Computed values

compound & space group & case & theory & result & experimental value \\
\hline
triclinic Al$_{3}$Ga$_{3}$N$_{3}$P$_{2}$As & P1 & - & HSE06 & calculated smallest direct gap 0.623 eV & - \\
monoclinic HfTiS$_{6}$ & Pm & - & r²SCAN & calculated smallest direct gap 0.887 eV & - \\
rhombohedral Ga$_{6}$AlN$_{7}$ & R3m & - & RS-DDH & calculated smallest direct gap 3.466 eV & - \\
β-magnesium pyrovanadate & - & -0.5% strain applied along the [010] axis & HSE06 & calculated smallest direct gap 4.566 eV; hole mass (harmonic mean over directions) 2.834 m_e; energy relative to the unstrained cell 0.157 meV/atom; uniaxial stress, positive in tension -0.367 GPa & - \\
tetragonal silver gallium diselenide & P4$_{2}$/m & at the lattice parameters of AgAlSe$_{2}$ & HSE06 & calculated smallest direct gap 3.542 eV; shear modulus (Hill average) 3.82 GPa; Young's modulus (Hill average) 9.72 GPa; elastic constant C11 14.04 GPa; elastic constant C12 -2.28 GPa; elastic constant C13 3.32 GPa & unstrained AgGaSe2 (I-42d): band gap = 1.83 eV (direct) \\
rhombohedral AuRhS$_{2}$ & R$\bar{3}$m & - & HSE06 & calculated smallest direct gap 2.415 eV; hole mass (harmonic mean over directions) 0.811 m_e & - \\
triclinic TiSe$_{2}$Cl$_{2}$ & P$\bar{1}$ & - & HSE06+D3 & calculated smallest direct gap 1.897 eV & - \\
LiMgSb & P63mc & - & r²SCAN+D3(BJ) & calculated smallest direct gap 2.032 eV & - \\
tetragonal Au$_{2}$ZnSnTe$_{4}$ & I$\bar{4}$ & at the lattice parameters of Au$_{2}$ZnGeTe$_{4}$ & HSE06 & calculated smallest direct gap 0.210 eV & - \\
monoclinic Sn$_{3}$Pb$_{5}$O$_{8}$ & Cm & - & LDA & calculated smallest direct gap 1.657 eV & - \\
orthorhombic BeCdO$_{2}$ & Pmc2$_{1}$ & - & HSE06 & calculated smallest direct gap 2.769 eV; energy relative to the Pmn21 structure -25.91 meV/atom & - \\
Li2Ga2S3Se & C2 & - & HSE06 & calculated smallest direct gap 3.911 eV & - \\